{"compound": "tetragonal AlPd₆W", "space_group": "P4/mmm, no. 123", "method": "r2SCAN", "nearest neighbours (Pd–Pd) [Å]": 2.73, "nearest neighbours (W–Pd) [Å]": 2.73, "nearest neighbours (Pd–Al) [Å]": 2.74}